| crystal | space group | functional | remark | result |
|---|---|---|---|---|
| epsilon-InSe | P-6m2 | r2SCAN and r2SCAN+rVV10 | signs depend on the cell's orientation | r22 Pockels coefficient 3.17 pm/V |
| monoclinic SrTi(PO4)2 | C2/m | r2SCAN | - | main component V_zz of the EFG tensor at Sr -6.32 ×10²¹ V/m²; Sr quadrupolar asymmetry parameter η_Q 0.46; magnitude of e²qQ/h at the Sr site 46.6 MHz; highest nuclear quadrupole resonance frequency of strontium 7.64 MHz; main component V_zz of the EFG tensor at Ti -4.92 ×10²¹ V/m²; Ti quadrupolar asymmetry parameter η_Q 0.06 |